DFT results

VW3S4Se4 (space group Cm, no. 8), neutral vacancy on the W sublattice (site 1 of 3), 24-atom cell, from the pure elements
functional: MACE-MPA-0 (machine-learned potential)
remark: doubtful: it includes the strain energy of another functional's geometry
formation energy: 3.72 eV

Hf2SrN3 (space group Immm, no. 71), neutral vacancy on the Sr sublattice, 30-atom cell, from the pure elements
functional: rev-vdW-DF2
remark: doubtful: it includes the strain energy of another functional's geometry
formation energy: 1.83 eV

AlIn7As8 (space group F-43m, no. 216), neutral vacancy on the As sublattice, site 16e at 0.88 0.88 0.88, As-rich
functional: r2SCAN+rVV10
formation energy: 2.68 eV

AlMn3N (space group Pm-3m, no. 221), neutral vacancy on the N sublattice, N-rich
functional: r2SCAN+rVV10
formation energy: 1.52 eV

CoRh2Cr (space group I4/mmm, no. 139), neutral Rh on the Cr site, 32-atom cell, from the pure elements
functional: SevenNet-0 (machine-learned potential)
formation energy: 0.20 eV

Al4ScY5 (space group P4/mmm, no. 123), neutral vacancy on the Sc sublattice, 40-atom cell, from the pure elements
functional: DFT-HSE06
remark: doubtful: it includes the strain energy of another functional's geometry
formation energy: 1.59 eV

CdBa2Se2F2 (space group P-4m2, no. 115), neutral Ba self-interstitial, 28-atom cell, from the pure elements
functional: DFT-PBEsol
formation energy: 0.22 eV

Pb2Rh3Ba (space group P6/mmm, no. 191), neutral vacancy on the Rh sublattice, Rh-rich
functional: DFT-r2SCAN
formation energy: 0.42 eV

TiK2Cl4 (space group Pbam, no. 55), neutral vacancy on the Ti sublattice, Ti-rich
functional: r2SCAN+U
formation energy: 2.12 eV

SnZnSc (space group Pnma, no. 62), neutral vacancy on the Zn sublattice, 24-atom cell, from the pure elements
functional: MACE-MPA-0 (machine-learned potential)
formation energy: 0.09 eV

Ta3ZrC4 (space group I4/mmm, no. 139), neutral Zr on the Ta site (site 2 of 2), 40-atom cell, from the pure elements
functional: DFT-PBEsol
formation energy: -0.70 eV

MnPt9Sn2 (space group P4/mmm), neutral Sn vacancy, 24-atom cell, from the pure elements
functional: DFT-r2SCAN
formation energy: 2.55 eV

Sn6Ge7Si3 (space group Pm, no. 6), neutral Sn on the Ge site (site 2 of 7), 32-atom cell, from the pure elements
functional: DFT-HSE06
remark: doubtful: it includes the strain energy of another functional's geometry
formation energy: -0.09 eV

BiGaPd2Ti2 (space group I-42d, no. 122), neutral Ti on the Pd site, 24-atom cell, from the pure elements
functional: PET-OMat-S (machine-learned potential)
formation energy: 3.03 eV

Ni8Zr3Mg (space group Cm, no. 8), neutral Mg on the Zr site (next to 1 Mg, 12 Ni and 3 Zr), 36-atom cell, from the pure elements
functional: DFT (LDA)
remark: doubtful: it includes the strain energy of another functional's geometry
formation energy: 1.04 eV

Ruddlesden–Popper Ru2Sr3O7 (space group Ccce, no. 68), neutral vacancy on the Ru sublattice, Ru-rich
functional: DFT-r2SCAN
formation energy: 1.40 eV

Ni7Sc3B2 (space group C2/m, no. 12), neutral vacancy on the Sc sublattice (16-fold site), 36-atom cell, from the pure elements
functional: DFT-HSE06
remark: doubtful: it includes the strain energy of another functional's geometry
formation energy: 1.39 eV

Hf4CaSr3O12 (space group Pm, no. 6), neutral vacancy on the O sublattice, O-rich
functional: DFT-r2SCAN
formation energy: 7.12 eV

Bi2ScS4Br (space group C2/m, no. 12), neutral S on the Bi site, 48-atom cell, from the pure elements
functional: DFT (LDA)
remark: doubtful: it includes the strain energy of another functional's geometry
formation energy: 2.58 eV

Zn6MgO7 (space group Cm, no. 8), neutral vacancy on the O sublattice (site 2 of 7), 28-atom cell, from the pure elements
functional: DFT-PBEsol
formation energy: 4.23 eV

AlB4N4As (space group I-4m2, no. 119), neutral Al on the As site, 50-atom cell, from the pure elements
functional: DFT-PBEsol
formation energy: 0.28 eV

BeZnTe2 (space group P3m1), neutral Te interstitial, 36-atom cell, from the pure elements
functional: DFT-r2SCAN
formation energy: 2.86 eV

MnZrSi (space group Pnma, no. 62), neutral vacancy on the Si sublattice, Si-rich
functional: DFT-r2SCAN
formation energy: 3.84 eV

TiZr3Hf3N8 (space group R-3m, no. 166), neutral Zr on the Hf site, 30-atom cell, from the pure elements
functional: MACE-MPA-0 (machine-learned potential)
formation energy: 0.33 eV